DFT results

We ran PET-MAD-S 1.6+D3(BJ) (machine-learned potential) on Sc4In2GaN7 [R3m] and found that its min. optical phonon freq. at Γ (imag. as negative) is 68.80 1/cm, its orientation-averaged phonon thermal conductivity at 300 K is 6.656 W m-1 K-1, its lattice thermal conductivity κ⊥ (normal to c) at 300 K is 7.351 W m-1 K-1, its c-axis lattice thermal conductivity at 300 K is 5.264 W m-1 K-1 and its isotopically pure lattice thermal conductivity κ_pure at 300 K, averaged over x, y and z is 6.665 W m-1 K-1.